{"compound": "cubic GaAs (110) covered by tetragonal PbClF (001), lattice match 2", "method": "r²SCAN+rVV10", "interfacial work of separation [J/m2]": 0.192, "minimum atom–atom distance between film and substrate [angstrom]": 3.50, "interface dipole (ID) [eV]": 0.0370}
{"compound": "cubic RuS₂ (100) covered by orthorhombic PdS₂ (001)", "method": "r²SCAN+rVV10", "interfacial work of separation [J/m2]": 1.37, "minimum atom–atom distance between film and substrate [angstrom]": 2.42, "interface dipole (ID) [eV]": 0.299}
{"compound": "P4/mbm Ta3B2(110) on Im-3m W(110)", "method": "r²SCAN+rVV10", "interfacial work of separation [J/m2]": 7.16, "minimum atom–atom distance between film and substrate [angstrom]": 2.26, "Φ(Ta₃B₂) − Φ(W) [eV]": 0.111}
{"compound": "tetragonal TaO₂ (100) covered by hexagonal V₂AlC (0001)", "method": "r²SCAN+rVV10", "interfacial work of separation [J/m2]": 3.93, "minimum atom–atom distance between film and substrate [angstrom]": 2.06, "Φ(V₂AlC) − Φ(TaO₂) [eV]": 0.609}
{"compound": "tetragonal TiAl₃ (101) covered by trigonal Ti₂O (101̄0)", "method": "r²SCAN+rVV10", "interfacial work of separation [J/m2]": 3.88, "minimum atom–atom distance between film and substrate [angstrom]": 2.50, "Φ(Ti₂O) − Φ(TiAl₃) [eV]": -0.68}
{"compound": "I4/mmm NbPd3(112) on Pnma PbBr2(001)", "method": "r²SCAN+rVV10", "remark": "this method failed a lab check: work of separation", "interfacial work of separation [J/m2]": 0.979}
{"compound": "I-4 ZnGa2Se4(100) on Fm-3m HgF2(100)", "method": "r²SCAN+rVV10", "interfacial work of separation [J/m2]": 1.67, "minimum atom–atom distance between film and substrate [angstrom]": 1.84, "interface dipole (ID) [eV]": -0.541}
{"compound": "hexagonal AlN (101̄0) covered by tetragonal Ti₃Ge (110)", "method": "r²SCAN+rVV10", "remark": "this method failed a lab check: work of separation", "interfacial work of separation [J/m2]": 2.71}
{"compound": "tetragonal Bi₂O₂Te (101) covered by cubic Ge (111)", "method": "r²SCAN+rVV10", "interfacial work of separation [J/m2]": 1.01, "minimum atom–atom distance between film and substrate [angstrom]": 1.82}
{"compound": "orthorhombic CoAsS (010) covered by orthorhombic Sb₂Se₃ (100)", "method": "r²SCAN+rVV10", "interfacial work of separation [J/m2]": 0.44, "minimum atom–atom distance between film and substrate [angstrom]": 2.49, "interface dipole (ID) [eV]": -0.51}
{"compound": "orthorhombic Ca₂SnO₄ (010) covered by trigonal Ba₅Ta₄O₁₅ (0001)", "method": "r²SCAN+rVV10", "interfacial work of separation [J/m2]": 1.03, "minimum atom–atom distance between film and substrate [angstrom]": 2.21, "interface dipole (ID) [eV]": -1.14}
{"compound": "rhombohedral MgCN₂ (112̄0) covered by trigonal GeO₂ (101̄0), lattice match 2", "method": "r²SCAN+rVV10", "interfacial work of separation [J/m2]": 1.19, "minimum atom–atom distance between film and substrate [angstrom]": 1.85, "interface dipole (ID) [eV]": 2.14}
{"compound": "cubic TbN (100) covered by hexagonal C (0001)", "method": "r²SCAN+rVV10", "remark": "this method failed a lab check: work of separation", "interfacial work of separation [J/m2]": 0.491}
{"compound": "rhombohedral GeTe (112̄0) covered by hexagonal BeO (112̄0)", "method": "r²SCAN+rVV10", "interfacial work of separation [J/m2]": 0.258, "minimum atom–atom distance between film and substrate [angstrom]": 3.21, "interface dipole (ID) [eV]": 0.00779}
{"compound": "Fd-3m Lu2Sn2O7(110) on Fm-3m ZrO2(110)", "method": "r²SCAN+rVV10", "interfacial work of separation [J/m2]": 2.02, "minimum atom–atom distance between film and substrate [angstrom]": 2.05, "interface dipole (ID) [eV]": 0.36}
{"compound": "hexagonal WS₂ (0001) covered by cubic NdS (100)", "method": "r²SCAN+rVV10", "remark": "this method failed a lab check: work of separation", "interfacial work of separation [J/m2]": 0.583}